First-principles data

DFT-HSE06 run on cubic MgZrFe4 [No. 216] finished: lowest optical phonon at the zone centre (negative if imaginary) = 122.3 cm⁻¹
rVV10 run on InAlP2 [I-42d], +3% biaxial strain in the (001) plane, other dimensions held finished: lowest optical phonon at the zone centre (negative if imaginary) = 83.53 cm⁻¹
DFT-PBEsol run on trigonal Zn3SSe2 [No. 157] finished: lowest optical phonon at the zone centre (negative if imaginary) = 56.46 cm⁻¹, mean lattice thermal conductivity at 300 K = 13.90 W/(m K), lattice thermal conductivity across the c axis at 300 K = 14.19 W/(m K), lattice thermal conductivity along the c axis at 300 K = 13.32 W/(m K), mean lattice thermal conductivity at 300 K with a single isotope of each element = 14.43 W/(m K)
DFT-HSE06 run on cubic Sc6TaNbO2 [No. 225] finished: lowest optical phonon at the zone centre (negative if imaginary) = -84.39 cm⁻¹
DFT-r2SCAN run on tetragonal CaFI [No. 129] finished: lowest optical phonon at the zone centre (negative if imaginary) = 54.02 cm⁻¹
MACE-MPA-0 (machine-learned potential) run on monoclinic K2AcLaO4 [No. 10] finished: lowest optical phonon at the zone centre (negative if imaginary) = 64.51 cm⁻¹
DFT-PBEsol run on tetragonal Ba4GeS5 [No. 79], pressure: 2 GPa finished: lowest optical phonon at the zone centre (negative if imaginary) = -42.02 cm⁻¹, mean electronic relative permittivity = 6.054, long-wavelength refractive index (mean over directions) = 2.461, birefringence (extraordinary less ordinary index) = -0.121
EAM (force field) run on tetragonal Pd5Au2Cu [No. 139] finished: lowest optical phonon at the zone centre (negative if imaginary) = 59.45 cm⁻¹
DFT-r2SCAN run on rhombohedral AlB4P3As2 [No. 160] finished: lowest optical phonon at the zone centre (negative if imaginary) = 92.16 cm⁻¹
SevenNet-l3i5 (machine-learned potential) run on monoclinic Cd2Hg2SeS2Te [No. 6], uniaxially strained by -2% along [010] finished: lowest optical phonon at the zone centre (negative if imaginary) = 17.71 cm⁻¹
DFT-PBEsol run on rhombohedral MgHg2Zn2Te5 [No. 160] finished: lowest optical phonon at the zone centre (negative if imaginary) = 17.34 cm⁻¹
DFT-r2SCAN run on tetragonal dimanganese phosphide (Mn2P) [No. 129], same cell size and shape as Mn2As finished: lowest optical phonon at the zone centre (negative if imaginary) = 105.1 cm⁻¹
DFT-PBEsol run on Hf2ZrWN4 [P3m1] finished: lowest optical phonon at the zone centre (negative if imaginary) = 66.00 cm⁻¹, resistivity from phonons at 300 K (in the basal plane) = 88.56 μΩ cm, resistivity from phonons at 300 K (along c) = 67.67 μΩ cm, electron-phonon coupling constant λ = 0.834, electrons' mean free path at 300 K = 3.073 nm
DFT-PBEsol run on tetragonal ScPt2Ga [No. 123] finished: lowest optical phonon at the zone centre (negative if imaginary) = 88.84 cm⁻¹
PET-OMat-S (machine-learned potential) run on trigonal WTiC2 [No. 157] finished: lowest optical phonon at the zone centre (negative if imaginary) = 118.4 cm⁻¹
DFT-PBEsol run on orthorhombic Ca2ZnNi2 [No. 71] finished: lowest optical phonon at the zone centre (negative if imaginary) = 122.7 cm⁻¹
DFT-r2SCAN run on tetragonal CsMg4PAs2 [No. 123], pressure: 4.5 GPa finished: lowest optical phonon at the zone centre (negative if imaginary) = 67.15 cm⁻¹, mean electronic relative permittivity = 6.635, long-wavelength refractive index (mean over directions) = 2.576
DFT-PBEsol run on cubic V6PtNi [No. 200] finished: lowest optical phonon at the zone centre (negative if imaginary) = 121.8 cm⁻¹
rVV10 run on triclinic Hg2SbI2 [No. 2] finished: lowest optical phonon at the zone centre (negative if imaginary) = 22.16 cm⁻¹
DFT-HSE06 run on orthorhombic Si4C3Ge [No. 25], (001) biaxial strain, ε∥ = +2%, ε⊥ = 0 finished: lowest optical phonon at the zone centre (negative if imaginary) = 139.9 cm⁻¹
vdW-DF3-opt1 run on cubic TiRh7 [No. 225] finished: lowest optical phonon at the zone centre (negative if imaginary) = 119.5 cm⁻¹
non-SCC DFTB (tight binding) run on rhombohedral Si5C3 [No. 160], uniaxially strained by +1% along [0001] (remark: doubtful: it relaxed to a cell whose proportions differ from the given one's by over 8%) finished: lowest optical phonon at the zone centre (negative if imaginary) = 121.3 cm⁻¹
GFN1-xTB (tight binding) run on Sn2GeSi [P-4m2] finished: lowest optical phonon at the zone centre (negative if imaginary) = 17.89 cm⁻¹
DFT-HSE06 run on CuAlO2 [I-42d] finished: lowest optical phonon at the zone centre (negative if imaginary) = 35.02 cm⁻¹